- hexagonal Y-Ru-Al-Sn compound Y3RuAl3Sn2 [P-62m]: DFT-PBEsol lowest zone-center optical phonon frequency (negative if imaginary) 111.2 1/cm, phonon-limited basal-plane resistivity at 300 K 72.55 micro-ohm cm, ρc (phonon-limited, 300 K) 55.50 micro-ohm cm, λep 0.316, electron mean free path λ (300 K) 5.546 nm
- orthorhombic Ba-Sr-Mg-Bi compound BaSrMgBi2 [Cmc2_1], calculated at 600 K: r²SCAN+rVV10 lattice thermal conductivity 0.75 W/mK, κL (isotopically pure) 0.75 W/mK, κ_lat (grain size 100 nm) 0.62 W/mK, phonon thermal diffusivity Dph 0.68 mm²/s, constant-volume heat capacity 1.11 MJ/(m³ K), heat-capacity-weighted mean anharmonic linewidth relative to frequency (%) 3.7
- cubic barium magnesium iron oxide Ba2MgFeO6 [Fm-3m]: r²SCAN+U on-site magnetic moment m_Fe 2.56 μB, on-site magnetic moment m_O 0.18 μB
- monoclinic HgSi2O5 [P2_1/c]: DFT-r2SCAN computed lowest direct bandgap 4.02 eV